Calculated properties

- FeCo4 (space group No. 87): GGA-PBEsol majority-spin plasma energy 5.6 eV, majority-spin electronic density of states N_↑(EF) 0.15 per eV per atom, EPC constant λ (majority spin) 0.11, transport EPC parameter in the majority spin channel 0.10, Drude plasma energy ħω_p in the minority-spin channel 2.6 eV, minority-spin DOS at EF 0.86 per eV per atom
- MgSnTe2 (space group No. 166): HSE06+SOC σ/τ at zero doping and T = 300 K 1.9 ×10¹⁸ per Ω m s, σ/τ at zero doping and T = 600 K 4.3 ×10¹⁸ per Ω m s, σ/τ at zero doping and T = 900 K 7.7 ×10¹⁸ per Ω m s
- YInBi2 (space group P4/mmm): r2SCAN+rVV10 (remark: metallic, and in good metals electrons carry most of the heat) K/μ 2.44, longitudinal elastic wave velocity (vl) 2.97 km s⁻¹, shear wave velocity 1.53 km s⁻¹, average acoustic velocity 1.71 km s⁻¹, characteristic Debye temperature Θ 167 K, theoretical minimum κL 0.36 W/m-K
- La4CoIn12 (space group Im-3m): r²SCAN 5s-projected electron count per In site in the occupied bands 1.1, indium 5s band centre (filled states only, Fermi level at zero) -5.30 eV, 5p-projected electron count per In site in the occupied bands 1.9, indium 5p band centre (filled states only, Fermi level at zero) -2.58 eV
- Ca2PN3 (space group No. 64), hole transport: HSE06+SOC S (300 K, doping 1e+18 cm⁻³) 579 uV/K, S (300 K, doping 1e+19 cm⁻³) 382 uV/K, S (300 K, doping 1e+20 cm⁻³) 189 uV/K, S (300 K, doping 1e+21 cm⁻³) 47 uV/K
- Na3HfF8 (space group No. 63): r²SCAN formation enthalpy -3.2 eV/atom
- FeP3N6 (space group No. 43): r2SCAN+rVV10 maximum magnetic moment on an individual atom 3.78 μB, magnetization 0.00 T, lowest energy among non-FM spin configurations, referenced to FM -23 meV per magnetic atom
- Ba2SmInSe5 (space group No. 36): r2SCAN+rVV10 (remark: 4f levels left out) band gap pressure coefficient -17.2 meV/GPa, calculated V(dE_g/dV) 0.67 eV, calculated volume deformation potential of the minimum direct band gap 0.67 eV, bulk modulus of elasticity 39.2 GPa
- Cu2HgSiSe2S2 (space group No. 5): the study of doping limits (r2SCAN, against HSE06's band edges) E_CBM − E_pin for n-type doping 0.47 eV, p-type Fermi level limit above Ev 0.03 eV, higher of the two doping limits, each measured into the gap from its band edge 0.47 eV
- scandium iodide (ScI3) (space group No. 148), zirconium substituting for scandium (Zr_{Sc}): r2SCAN+rVV10 with HSE06 band edges no. of unpaired e⁻ (charge +1) 0.00, no. of unpaired e⁻ (charge 0) 1, no. of unpaired e⁻ (charge -1) 2
- Na3PaNp3S8 (space group No. 166): r²SCAN hole eff. mass (ab plane) 17 m_e
- Sc3Zr2Co2 (space group No. 12), at 12 gigapascals: PBEsol+DMFT calculated band gap 0.0 eV
- GeSi3O8 (space group No. 81): r²SCAN formation enthalpy -2.7 eV/atom
- BaVNiP2 (space group I-4m2): r²SCAN lowest optical-branch frequency at the BZ center (negative for an imaginary mode) 85.55 1/cm
- GeSi4C4Sn (space group No. 82), neutral silicon antisite on the tin site (Si_{Sn}), 40-atom supercell, referenced to the pure elements: r²SCAN energy of formation -1.0 eV
- MgBe12C5N2 (space group No. 166): r2SCAN+rVV10 formation enthalpy -0.5 eV/atom
- Ti2Pd3 (space group No. 63): r²SCAN Ti RMS displacement per axis at 0 K 0.044 Å, Pd RMS displacement per axis at 0 K 0.039 Å
- BaYCu10 (space group No. 47): r²SCAN CIELAB lightness L* 80, CIELAB a* 4, colour coordinate b* 5, C* (CIELAB color) 7
- Ti3S3Se2Te (space group No. 156): LDA DOS within ~0.2 eV of EF 0.690 states/eV per atom
- hexagonal Co(0001)/YAg(111): r2SCAN+rVV10 W_sep 2.75 J m-2, minimum interfacial distance 2.60 Å, work function of Co minus that of YAg 1.47 eV
- ScAl3N4 (space group No. 31): r²SCAN total magnetic moment per atom 0.0 Bohr magnetons per atom
- SrCu4Al6 (space group P-6m2): r²SCAN real dielectric function ε1(633 nm) -10, absorptive part ε2 of the complex permittivity for 633 nm light 29
- CsAsTe2 (space group No. 14): r2SCAN+rVV10 magnitude of the As quadrupole coupling constant 82.1 MHz, highest pure quadrupole resonance frequency of arsenic 44.8 MHz
- calcite-type vanadium borate, 600 K: r2SCAN+U a-axis lattice thermal conductivity 15 W/m-K, b-axis lattice thermal conductivity 15 W/m-K, κph ∥ c 14 W/m-K
- Bi2Ge3O9 (space group P63/m), F on O's site, site 12i at 0.08 0.65 0.6, in the growth that favours it most: r2SCAN with HSE06 band edges defect formation energy with EF halfway between the VBM and CBM 0.49 eV
- CaAu3Sn3 (space group P21/m): r²SCAN Fermi-level DOS including spin-orbit effects 0.38 per eV per atom
- ErRh2Ge2 (space group No. 139): r²SCAN 400–700 nm absorption cross section per volume of a sphere in water in the small-particle limit 20 μm²/μm³, 700–1350 nm absorption cross section per volume of a sphere in water in the small-particle limit 5.3 μm²/μm³
- Zn2AlO2N (space group No. 36), fluorine substituting for oxygen (F_{O}), assuming phase equilibrium with the bulk decomposition products: r2SCAN with HSE06 band edges defect formation energy of the +1 charge state for EF at the valence band edge -1.77 eV, defect formation energy of the 0 charge state for EF at the valence band edge 1.50 eV
- Mg3Pt12Si (space group No. 123): r²SCAN imaginary part of the interband dielectric function at 3 eV 14, imaginary part of the interband dielectric function at 5 eV 6.3
- MnSc6O12 (space group No. 148): HSE06 calculated band gap 1.3 eV
- IrSbS (space group No. 29), hole transport: r2SCAN+SOC (remark: The undoped crystal's own electrons and holes change the coefficient by 10 μV/K or more up to 10¹⁸ per cm³ at 900 K, and the second set's often at heavier doping and lower temperature too. Those values hang on the gap, and on giving electrons and holes the same relaxation time. r2SCAN usually makes a gap too narrow. HSE06 gives these bands a gap of 1.79 eV) S (900 K, doping 1e+18 cm⁻³) 762 uV/K, S (900 K, doping 1e+19 cm⁻³) 593 uV/K, S (900 K, doping 1e+20 cm⁻³) 396 uV/K, S (900 K, doping 1e+21 cm⁻³) 201 uV/K
- amorphous Si58B32P10 oxide: r2SCAN+rVV10 (remark: a learned potential made the glass; the cells have voids) high-frequency dielectric constant 2.17, static dielectric constant κ 3.89